Simulation summary

Within DFT (r2SCAN), the (2 0 -1) facet of monoclinic Zn(N3)2 [C2] (top layer half a plane of N, then N, from the bulk band edges) is found to have a surface ionization energy of 6.73 eV.